First-principles data

Formula & Space group & Case & Theory & Remark & Result \\
\hline
CuAlTeSe & Cc & F replacing Te, in the growth regime where the defect forms most readily & r²SCAN with HSE06 band edges & further charges may be stable & energy of defect formation with the Fermi level at the gap centre 2.48 eV \\
Tl$_{3}$La$_{2}$AcTe$_{6}$ (thallium lanthanum actinium telluride) & C2/m & - & hybrid DFT (HSE06) & - & theoretical E$_{g}$^dir 2.28 eV; theoretical band gap in the presence of spin-orbit coupling 1.34 eV; theoretical direct band gap with SOC 1.98 eV \\
Mn$_{3}$Pt intermetallic & P-4m2 & temp. 300 K & DFT (r2SCAN) & metallic, and in good metals electrons carry most of the heat; the lattice part leaves out scattering by electrons, so may be too high & carrier thermal conductivity LσT at room temperature calculated with PBEsol 8.2 W m⁻¹ K⁻¹; lattice thermal conductivity (κ$_{l}$) along [100] 6.9 W m⁻¹ K⁻¹; phonon thermal conductivity along b 6.9 W m⁻¹ K⁻¹; κ$_{L}$ along c 6.5 W m⁻¹ K⁻¹ \\
LaY$_{2}$Mg intermetallic & P4/mmm & - & DFT (r2SCAN) & - & N(E$_{F}$) 0.82 per eV per atom \\
SnVO$_{4}$ (tin vanadium oxide) & Cmmm & (010)-oriented surface & DFT (r2SCAN) & - & E$_{surf}$ 0.9 J m⁻² \\
ordered BeSe$_{0.5}$S$_{0.5}$ & I-42d & (103)-oriented surface, terminated by half a plane of Be over Se & DFT (r2SCAN) & - & avg. surface energy γ$_{s}$ 0.87 J m⁻²; E$_{CBM}$ − E$_{SS}$ (lowest unoccupied surface state) 0.10 eV; average of the principal surface stresses (mean of both faces, tension positive) 0.5 N/m \\
CaPd$_{6}$In$_{6}$ intermetallic & Immm & Au replacing Pd (site 2 of 2), 16.7% Au-doped & SCAN+rVV10 & - & D(E) averaged from about 0.4 eV below to about 0.4 eV above E$_{F}$ 0.464 states/eV per atom \\
FrSeF6 & R-3m & - & DFT (r2SCAN) & - & m$_{n}$* parallel to the (001) plane 6.3 mₑ; m$_{e}$*[001] 7.7 mₑ \\
HfVGa intermetallic & P4/nmm & - & HISS & - & cell volume per atom 17 Å^3/atom \\
YNiPuO$_{6}$ (yttrium nickel plutonium oxide) & P-31c & - & r²SCAN+U & - & m$_{n}$* parallel to the (001) plane 19 mₑ \\
AlBNP & P3m1 & at 10 GPa & M06-2X & - & theoretical energy gap 4.1 eV \\
MgRuPtSn intermetallic & Pmmm & - & DFT (r2SCAN) & - & R(450 nm) 45 %; R(550 nm) 51 %; R(633 nm) 53 %; R(650 nm) 52 % \\
Ru$_{2}$VO$_{4}$F$_{2}$ & Pmn2$_{1}$ & - & r²SCAN+U & - & ΔE vs. competing phases 69 meV per atom; density of states at the Fermi energy 0.19 per eV per atom \\
La$_{3}$CuGeS$_{7}$ & P6$_{3}$ & vacant Cu site & r²SCAN with HSE06 band edges & - & transition level (1+/1-) above E$_{v}$ 0.26 eV; transition level (1+/1-) below E$_{c}$ 2.45 eV \\
V$_{4}$C$_{3}$ (vanadium carbide) & C2/m & - & hybrid DFT (HSE06) & - & cell volume per atom 10 Å^3/atom \\
Zr(AsO4)F & C2/m & - & DFT (r2SCAN) & - & distance to the convex hull 0.0 meV per atom; E$_{coh}$ per atom 5.58 eV/atom; calculated density 4.55 g/cm³ \\
Ba$_{2}$Cu$_{2}$CrF$_{12}$ (barium copper chromium fluoride) & P-1 & - & hybrid DFT (HSE06) & - & magnitude of the largest Cr magnetic moment within atomic spheres 2.35 μ_B; magnitude of the largest Cu magnetic moment within atomic spheres 1.04 μ_B; magnitude of the largest F magnetic moment within atomic spheres 0.14 μ_B \\
Ca2Al5 & C2/m & - & DFT (r2SCAN) & - & ε$_{2}$^inter(3 eV) 17; ε$_{2}$^inter(5 eV) 3.9 \\
SrZrSi$_{2}$O$_{7}$ & P2$_{1}$/c & - & DFT (r2SCAN) & - & vibrational free energy at 50 K 83 meV per atom; vibrational free energy at 100 K 82 meV per atom; vibrational free energy at 200 K 74 meV per atom; vibrational free energy at 298 K 59 meV per atom; vibrational free energy at 600 K -19 meV per atom; vibrational free energy at 1000 K -175 meV per atom \\
Sc$_{6}$MgAl intermetallic & P4/mmm & - & DFT (r2SCAN) & - & ⟨q$_{Bader}$⟩(Sc) 0.59 e; ⟨q$_{Bader}$⟩(Mg) -1.06 e; ⟨q$_{Bader}$⟩(Al) -2.46 e \\
Ba3Cu2O6 & I4/mmm & - & DFT (r2SCAN) & - & N(E$_{F}$) 0.17 per eV per atom \\
Ca$_{3}$Mg intermetallic & Pm-3m & - & DFT (r2SCAN) & - & volume-specific absorption cross-section σ$_{abs}$/V of a small sphere in H₂O (400–700 nm) 66 μm²/μm³; volume-specific absorption cross-section σ$_{abs}$/V of a small sphere in H₂O (700–1350 nm) 5.4 μm²/μm³ \\
matlockite-type BaIF & P4/nmm & - & r²SCAN+rVV10 & - & absolute value of eQV_zz/h at the iodine nucleus 9.97 MHz; highest I NQR frequency 2.99 MHz; electric field gradient V$_{zz}$ at F -0.96 ×10²¹ V/m²; quadrupole asymmetry parameter for fluorine 0.00 \\
InGaSb2 & Cm & - & PET-OMat-S+D3(BJ) (machine-learned potential) & - & Voigt–Reuss–Hill shear modulus 21.98 GPa; VRH Young's modulus 56.56 GPa; maximum zone-centre phonon frequency ω$_{max}$ of the modelled cell 211.6 cm^-1; Voigt-Reuss-Hill Poisson ratio ν$_{VRH}$ 0.287; calculated Vickers hardness (empirical relation) 3.319 GPa; longitudinal wave velocity of the polycrystalline aggregate 3.629 km/s \\